Simulation summary

## Ca<sub>2</sub>Ni<sub>4</sub>Sn<sub>3</sub>Ge (space group P-4m2)
DFT (r2SCAN) results
interband ε2 (3 eV): 7.5
interband ε2 (5 eV): 6.6

## InGaScP<sub>3</sub> (space group P6<sub>3</sub>mc)
DFT (r2SCAN) results
mean electron mass: 0.55 m_e

## TiSn<sub>7</sub>O<sub>16</sub> (space group Immm)
DFT (r2SCAN) results
mean on site force constant (Ti): 278 N/m
mean on site force constant (Sn): 419 N/m
mean on site force constant (O): 235 N/m

## La<sub>6</sub>AsS<sub>5</sub> (space group C2/m)
r2SCAN+rVV10 results
elastic constant (C46): 29.7 GPa

## SrCa<sub>2</sub>H<sub>6</sub> (space group P-3m1)
HSE06+D3 results
net moment: 0.0 μB/atom

## amorphous Zr52Y48 oxide
r2SCAN+rVV10 results
remark: a learned potential made the glass
harmonic heat capacity (100 K): 0.185 J/(g K)
harmonic heat capacity (150 K): 0.287 J/(g K)
harmonic heat capacity (200 K): 0.363 J/(g K)
harmonic heat capacity (250 K): 0.417 J/(g K)
harmonic heat capacity (300 K): 0.455 J/(g K)
harmonic heat capacity (400 K): 0.502 J/(g K)

## La<sub>3</sub>Mg<sub>2</sub>In (space group Cmmm)
DFT (r2SCAN) results
energy of formation: -0.3 eV/atom

## Tl<sub>6</sub>TeI<sub>2</sub>Cl<sub>2</sub> (space group C2/m)
r2SCAN+rVV10 results
field gradient Vzz (Te): 12.7 ×10²¹ V/m²
field gradient's asymmetry (Te): 0.24
field gradient Vzz (I): -5.89 ×10²¹ V/m²
field gradient's asymmetry (I): 0.60
quadrupole coupling size (I): 98.0 MHz
highest NQR line (I): 27.7 MHz